Simulation summary

Compound & Symmetry & System & Functional & Remark & Result \\
\hline
MoMgF$_{5}$ & C2/c, #15 & - & HSE & - & calculated minimum vertical gap between the valence and conduction bands 4.02 eV \\
AlMg$_{14}$CuO$_{16}$ & P4/mmm, #123 & n-type conduction & r2SCAN + spin-orbit coupling & The undoped crystal's own electrons and holes change the coefficient by 10 μV/K or more up to 10¹⁸ per cm³ at 900 K, and the second set's often at heavier doping and lower temperature too. Those values hang on the gap, and on giving electrons and holes the same relaxation time. r2SCAN usually makes a gap too narrow. HSE06 gives these bands a gap of 2.36 eV & highest power factor normalised by the relaxation time at 300 K 2.5 ×10¹⁰ W/(m K² s); highest power factor normalised by the relaxation time at 600 K 6.9 ×10¹⁰ W/(m K² s); highest power factor normalised by the relaxation time at 900 K 13 ×10¹⁰ W/(m K² s) \\
FrSbS2 & C2/c & - & HSE & - & calculated bandgap 2.60 eV \\
Pt$_{3}$Pd$_{4}$P$_{2}$ & P-1, #2 & - & r²SCAN & - & elastic stiffness constant C$_{11}$ 275 GPa; elastic stiffness constant C$_{12}$ 184 GPa; elastic stiffness constant C$_{13}$ 154 GPa; elastic stiffness constant C$_{22}$ 282 GPa; elastic stiffness constant C$_{23}$ 142 GPa; elastic stiffness constant C$_{33}$ 190 GPa \\